Calculated properties

We ran LDA (VWN) on orthorhombic ZnCu₂I₂Cl₂ (space group Cmm2) (remark: doubtful: it includes the strain energy of another functional's geometry) and found that its enthalpy of mixing ΔH_mix from the P-42m end members Cu₂ZnI₄ and Cu₂ZnCl₄ is 17.89 meV per atom.